First-principles data

Formula	Space group	Theory	Line resistivity at 8 nm linewidth and 300 K (square cross-section, r2SCAN) [μΩ cm]
Hf6C5	C2/m	DFT-r2SCAN	29.6